{"compound": "(102)-oriented Cu3Be surface", "space_group": "P4/mmm, #123", "method": "PET-MAD, on structures that it relaxed and DFT didn't", "remark": "on (102), O next to Be, H to Cu", "MLIP activation barrier E_a for H2O dissociation from the gas phase at MLIP-optimized geometries [eV]": 0.09, "ΔE‡(H2O* dissociation, MLIP//MLIP) [eV]": 0.61, "E_TS for H2O dissociation (relaxed and evaluated with an ML potential) [eV]": 0.09}